Q: What does r²SCAN+rVV10 give for orthorhombic SrLuCuTe3 (Cmcm)?
A: The unit cell volume is 685.9 Å³ and the number of atoms in the cell is 24.

Task: estimate the LAK result for tetragonal In2SeI4 (I4/mmm).
Answer: unit cell volume (Z = 2) 631.4 Å³